Computed values

Formula & Symmetry & Case & Theory & Work of adhesion to Zn(0001) (r2SCAN+rVV10) [J m-2] \\
\hline
TaNbN2 & P-6m2 & partner: Zn(0001), face: (0 0 1) & r2SCAN+rVV10 & 3.48 \\